Simulation summary

r2SCAN+U+rVV10 shifted to the HSE06 gap run on cubic Na6NiBr6Cl2 (Fm-3m, no. 225) finished: RI (long-wavelength limit) = 1.70, ε_inf = 2.91, refractive index at a wavelength of 589 nm = 1.74, reciprocal dispersive power = 31, direct absorption onset at α = 1 μm⁻¹ = 4.05 eV, computed onset–gap separation (E_onset − E_gap) = 0.22 eV
r2SCAN+rVV10 shifted to the HSE06 gap run on chalcopyrite CdSnP2 finished: RI (long-wavelength limit) = 3.16, ε_inf = 9.99, refractive index at a wavelength of 589 nm = 3.70, birefringence in the long-wavelength limit = 0.017, birefringence at 589 nm = 0.026, direct absorption onset at α = 1 μm⁻¹ = 1.32 eV [observed: refractive index 3.1 (chalcopyrite, at 1600 nm), electronic permittivity 10 (chalcopyrite)]
r2SCAN shifted to the HSE06 gap run on monoclinic Sr2Mg2P3 (C2/m, no. 12) finished: RI (long-wavelength limit) = 2.72, ε_inf = 7.41, refractive index at a wavelength of 589 nm = 3.07, birefringence in the long-wavelength limit = 0.144, birefringence at 589 nm = 0.289, direct absorption onset at α = 1 μm⁻¹ = 1.37 eV
r2SCAN shifted to the HSE06 gap run on orthorhombic Na3RhH4 (Cmcm, no. 63) finished: RI (long-wavelength limit) = 2.35, ε_inf = 5.52, birefringence in the long-wavelength limit = 1.010, birefringence at 589 nm = 0.488, direct absorption onset at α = 1 μm⁻¹ = 1.55 eV, computed onset–gap separation (E_onset − E_gap) = 0.05 eV